DFT results

NaBaLaCl6 (P3); DFT-r2SCAN; conventional cell volume 236.1 Å³; number of formula units Z 1; volume per atom 26.23 Å³
monoclinic Zn3SiGe2P6 (C2, no. 5); DFT-HSE06; conventional cell volume 473.2 Å³; number of atoms in the cell 24; volume per atom 19.72 Å³
TiO2 (Fd-3m); CHGNet 0.3.0 (machine-learned potential); conventional cell volume 604.1 Å³; number of atoms in the cell 48
WFeB2 (Pnma); PET-OMat-S (machine-learned potential); conventional cell volume (Z = 4) 147.7 Å³
tetragonal cesium potassium selenide CsKSe (P4/nmm, no. 129); DFT-PBE; conventional cell volume (Z = 2) 268.0 Å³
hexagonal nickel gallium germanide Ni3Ga2Ge (P6/mmm, no. 191); DFT-r2SCAN; conventional cell volume (6 atoms) 83.22 Å³; volume per atom 13.87 Å³
hexagonal CoNi5 intermetallic (P-62m, no. 189); CHGNet 0.3.0 (machine-learned potential); conventional cell volume (6 atoms) 64.69 Å³
orthorhombic iridium nickel silicide IrNiSi2 (Pmm2, no. 25); DFT-PBEsol; conventional cell volume (Z = 1) 49.74 Å³; volume per atom 12.43 Å³
Co3AgPd2Sb6 (R-3); PET-OMat-S (machine-learned potential); conventional cell volume (hexagonal axes) 696.9 Å³; number of formula units Z 3; volume per atom 19.36 Å³
orthorhombic Mg2MnRuAl2 intermetallic (Cmmm, no. 65); MACE-MPA-0 (machine-learned potential); conventional cell volume 226.2 Å³; number of atoms in the cell 12; volume per atom 18.85 Å³
monoclinic sodium aluminum scandium selenide Na2AlScSe4 (P2/m, no. 10); DFT-r2SCAN; conventional cell volume (Z = 1) 176.0 Å³
orthorhombic Sc2Pd2AgAu intermetallic (Amm2, no. 38); MS-PBEl; conventional cell volume (12 atoms) 212.0 Å³
monoclinic BiIn2SbTe6 (Cm, no. 8); PET-MAD-S 1.6+D3(BJ) (machine-learned potential); conventional cell volume (Z = 2) 642.0 Å³; volume per atom 32.10 Å³
orthorhombic N (Immm, no. 71); r²SCAN+D3(BJ) (remark: doubtful: two programs disagree under rev-vdW-DF2); conventional cell volume (4 atoms) 77.90 Å³
cubic BAs (F-43m); DFT (LDA); conventional cell volume 106.4 Å³; number of formula units Z 4
Ga3AsBi2 (P3m1); DFT-PBEsol; conventional cell volume (Z = 1) 171.7 Å³; volume per atom 28.61 Å³
lonsdaleite Si; vdW-DF-cx; conventional cell volume (4 atoms) 82.58 Å³
monoclinic gallium aluminum phosphide Ga5AlP6 (Cm, no. 8); GFN1-xTB (tight binding); conventional cell volume (Z = 2) 535.4 Å³
cubic LiHfIrSn intermetallic (F-43m, no. 216); DFT-r2SCAN; conventional cell volume (Z = 4) 277.1 Å³; volume per atom 17.32 Å³
trigonal TlNO2 (P3121, no. 152); DFT-HSE06; conventional cell volume (Z = 3) 209.9 Å³
monoclinic sodium iron oxide NaFe2O4 (P2/m, no. 10); DFT-r2SCAN; conventional cell volume (Z = 1) 80.43 Å³
orthorhombic lithium gold fluoride Li2AuF5 (Cmcm, no. 63); DFT-PBE; conventional cell volume (32 atoms) 500.2 Å³
cubic LiTe2O6 (Fd-3m, no. 227); DFT-PBEsol; conventional cell volume 1100 Å³; number of atoms in the cell 72
Li2PbF6 (R-3); r²SCAN+rVV10; conventional cell volume (hexagonal axes) 323.2 Å³; number of atoms in the cell 27